{"formula": "hexagonal BaAl2O4", "sg": "P63", "case": "interstitial Ba", "xc": "r2SCAN with HSE06 band edges", "remark": "further charges may be stable", "transition level above valence band (+2/+1) [eV]": 5.12, "transition level below conduction band (+2/+1) [eV]": 0.68}
{"formula": "Gd3BiO3", "sg": "C2/m", "case": "at 300 K", "xc": "r²SCAN", "median free path (heat carriers) [nm]": 25, "median speed (heat carriers) [km/s]": 2.0, "median lifetime (heat carriers) [ps]": 12}
{"formula": "Co2MoB2", "sg": "#139", "xc": "PET-OMat-S (machine-learned potential)", "lowest optical phonon at the zone centre (negative if imaginary) [cm⁻¹]": 142.7}
{"formula": "BaScSe2", "sg": "R-3m", "xc": "PBEsol", "computed band gap [eV]": 0.00}